First-principles data

Compound & Symmetry & Case & Method & Remark & E$_{form}$ (E$_F$ at midgap) [eV] \\
\hline
CdMg$_5$S$_6$ & No. 12 & sulfur vacancy defect, Wyckoff position 8j (0.24, 0.17, 0.25), chemical potential limit giving the lowest defect formation energy & r2SCAN with HSE06 band edges & further charges may be stable & 1.37 \\